First-principles data

Ag1 In1 Se4 Si1 (I-4, no. 82) was studied in HSE06, where its calculated smallest direct gap equals 2.47 eV and its calculated E_gap with SO coupling equals 2.35 eV.

Within HSE06, Br4 Ca1 Cs1 Rb1 (I4mm, no. 107) is found to have a calculated smallest direct gap of 5.60 eV and a calculated E_gap with SO coupling of 5.40 eV.

Within HSE06, C18H24N6O6S2 (P-1) is found to have a calculated smallest direct gap of 3.81 eV and a calculated E_gap with SO coupling of 3.81 eV.

Within HSE06, BiTa3O9 (Pnma) is found to have a calculated smallest direct gap of 4.15 eV.